Calculated properties

Within BEEF-vdW, a 2D form of 2H-NbTe2 (2L) is found to have an energy of cleavage of 0.3 J/m^2.
A sheet of TeSe2 [C2/m] (4 layers) was studied in PET-MAD-S 1.6+D3(BJ) (machine-learned potential), where its energy of cleavage equals 0.4 J/m^2.
Within rVV10, a 2D form of 1T-CaI2 (1 monolayer) is found to have an energy of cleavage of 0.2 J/m^2.